Computed values

We ran r2SCAN on CaAgCu2F8 (I-4) and found that its cell volume is 304.8 Å³, its number of formula units Z is 2 and its volume per atom is 12.70 Å³.
When trigonal LiCaYF6 (P3) is calculated with WC, the cell volume (9 atoms) is 101.7 Å³.
We ran GFN1-xTB (tight binding) on orthorhombic SnPbSi4Ge6 (C222) and found that its cell volume is 603.6 Å³, its number of formula units Z is 2 and its volume per atom is 25.15 Å³.
When rhombohedral CuIrO2 (R-3m) is calculated with r2SCAN, the cell volume (hexagonal axes, 12 atoms) is 146.6 Å³ and the volume per atom is 12.22 Å³.
When hexagonal NbMoN2 (P-6m2) is calculated with PBEsol, the cell volume (4 atoms) is 41.07 Å³ and the volume per atom is 10.27 Å³.
We ran rev-vdW-DF2 on tetragonal Tl2PtBr4 (I4/m) and found that its cell volume (14 atoms) is 493.1 Å³.
We ran r2SCAN on C40 NbGe2 and found that its cell volume (9 atoms) is 145.6 Å³.
We ran rVV10 on tetragonal Nb5Ru (P4/mmm) and found that its cell volume (6 atoms) is 106.3 Å³.
When monoclinic Hf2Cr3Si4 (P21/c) is calculated with r2SCAN, the cell volume (Z = 2) is 254.9 Å³.
When orthorhombic BaPrAlO4 (Cmcm) is calculated with PBEsol, the cell volume is 368.4 Å³ and the number of atoms in the cell is 28.
When VTiTaO6 (P42nm) is calculated with SOGGA, the cell volume (18 atoms) is 191.5 Å³.
We ran r2SCAN on LaYAc2Sb2 (P-4m2) and found that its cell volume (6 atoms) is 210.4 Å³ and its volume per atom is 35.06 Å³.
We ran r2SCAN on orthorhombic Ti4ZnAlC2 (Amm2) and found that its cell volume (16 atoms) is 220.3 Å³ and its volume per atom is 13.77 Å³.
When hexagonal LaReH9 (P-6m2) is calculated with r2SCAN, the cell volume (Z = 1) is 91.08 Å³.
We ran Stillinger-Weber (force field) on trigonal Cd4Zn2Se5Te (P3m1) and found that its cell volume is 321.8 Å³ and its number of formula units Z is 1.
We ran HISS+SOC on orthorhombic AuCuSn (Imm2) and found that its cell volume (Z = 2) is 113.5 Å³.
When orthorhombic ThOsSb3 (Pbcm) is calculated with revTPSS, the cell volume is 984.4 Å³ and the number of formula units Z is 8.
When monoclinic HfNb5N6 (C2/m) is calculated with LDA, the cell volume is 251.9 Å³, the number of formula units Z is 2 and the volume per atom is 10.50 Å³.
We ran PBE on orthorhombic GeSnSe4 (Imma) and found that its cell volume is 624.8 Å³ and its number of formula units Z is 4.
When tetragonal MgAuZn2 (I4/mmm) is calculated with BEEF-vdW, the cell volume is 135.2 Å³ and the number of atoms in the cell is 8.
We ran PBEsol on rhombohedral Cs3InF4 (R3m) and found that its cell volume (hexagonal axes) is 618.3 Å³, its number of atoms in the cell is 24 and its volume per atom is 25.76 Å³.
When tetragonal PtAg5 (P4/mmm) is calculated with mBEEF, the cell volume is 100.8 Å³ and the number of atoms in the cell is 6.
When orthorhombic CaRhIn2 (Cmcm) is calculated with r2SCAN, the cell volume (16 atoms) is 355.4 Å³.
We ran PBEsol on VO2 (Fm-3m) and found that its cell volume (Z = 4) is 103.9 Å³.